Within DFT-r2SCAN, SnSb4As3 (#164) is found to have a unit cell volume (16 atoms) of 458.9 Å³.